| crystal | space group | functional | result |
|---|---|---|---|
| Li₄BaP₂ | I4₁/amd | PBEsol | cell volume V (28 atoms) 685.5 Å³ |
| Ba₂NiRhBr | P6̄m2 | r2SCAN+rVV10 | cell volume V 142.1 Å³; number of formula units Z 1 |
| rock-salt tin selenide | Fm3̄m | r2SCAN+rVV10 | cell volume V 215.2 Å³; number of atoms in the cell 8 |
| Cu₃Al | P4/mmm | r2SCAN | cell volume V 48.32 Å³; number of formula units Z 1; volume per atom 12.08 Å³ |
| Ca2Y3Pb3 | P63/mcm | PBE | cell volume V 490.4 Å³; number of atoms in the cell 16; volume per atom 30.65 Å³ |
| In₄GaAlP₆ | Cm | LDA | cell volume V 559.7 Å³; number of atoms in the cell 24; volume per atom 23.32 Å³ |
| 9R-barium ruthenate | - | rVV10 | cell volume V (hexagonal axes) 639.5 Å³; number of atoms in the cell 45 |
| Fe₂RhCl₆ | Pnnm | r2SCAN+rVV10 | cell volume V (Z = 2) 355.5 Å³ |
| Ga₃Al₂BP₆ | Cm | PBE | cell volume V (24 atoms) 458.1 Å³ |
| Mg3Ir2ZnSi2 | P3m1 | rVV10 | cell volume V (8 atoms) 133.1 Å³ |
| hexagonal tungsten carbide | - | MACE-MPA-0 (machine-learned potential) | cell volume V 20.47 Å³; number of formula units Z 1 |
| Ag2TiWO6 | R3 | PET-OMAD-S (machine-learned potential) | cell volume V (hexagonal axes, 30 atoms) 342.5 Å³ |
| fergusonite LuNbO4 | C2/c | SevenNet-0 (machine-learned potential) | cell volume V (Z = 4) 290.7 Å³; volume per atom 12.11 Å³ |
| MgHg₂Sn₂Se₅ | R3m | r2SCAN | cell volume V (hexagonal axes, 30 atoms) 734.0 Å³; volume per atom 24.47 Å³ |
| Cd3N | P-6m2 | PBEsol | cell volume V 69.30 Å³; number of formula units Z 1; volume per atom 17.32 Å³ |
| Zn2GaPN4 | I-4 | r2SCAN | cell volume V (Z = 2) 169.5 Å³ |
| TiNb | Imma | LAK | cell volume V 148.9 Å³; number of atoms in the cell 8 |
| Ru₂PtNi₂Si₁₀ | R3m | r2SCAN | cell volume V (hexagonal axes, 45 atoms) 645.1 Å³; volume per atom 14.33 Å³ |
| BiSiTe₃ | P3̄1m | r2SCAN+rVV10 | cell volume V 338.3 Å³; number of formula units Z 2 |
| HfPtS₄ | P2/m | PBE+D3(BJ) | cell volume V (Z = 1) 118.5 Å³ |
| Sr2N2F | C2/c | PET-MAD-S 1.6 (machine-learned potential) | cell volume V (Z = 4) 359.0 Å³; volume per atom 17.95 Å³ |
| Pt₄Sn₅ | P6₃/mmc | r2SCAN+rVV10 | cell volume V (Z = 2) 374.4 Å³ |
| Rb₂SrMgBi₂ | Pmc2₁ | r2SCAN+rVV10 | cell volume V 442.4 Å³; number of atoms in the cell 12 |
| Lu₄SnC₂As | P6̄m2 | PET-OMat-S (machine-learned potential) | cell volume V 159.4 Å³; number of formula units Z 1; volume per atom 19.93 Å³ |
| Ga7As6Sb | R3m | GFN1-xTB (tight binding) | cell volume V (hexagonal axes, 42 atoms) 1041 Å³; volume per atom 24.79 Å³ |
| MgZn₃TeS₂Se | Amm2 | optB88-vdW | cell volume V 382.1 Å³; number of atoms in the cell 16 |
| Ag2CuAsS4 | I-42m | SCAN+rVV10 | cell volume V 328.6 Å³; number of atoms in the cell 16; volume per atom 20.54 Å³ |
| Cd₈Al | I4/mmm | r2SCAN-L | cell volume V 390.6 Å³; number of atoms in the cell 18 |
| Y₂CoAl₆ | Fm3̄m | PBE | cell volume V (36 atoms) 656.6 Å³ |
| Zn₁₅PdO₁₂S₄ | P1 | r2SCAN | cell volume V (Z = 1) 433.9 Å³ |
| BaCaCdAsBi | Cmc2₁ | SevenNet-0 (machine-learned potential) | cell volume V 651.7 Å³; number of formula units Z 4; volume per atom 32.59 Å³ |
| La₄BiPS₂ | P2/m | r2SCAN+rVV10 | cell volume V 228.3 Å³; number of atoms in the cell 8 |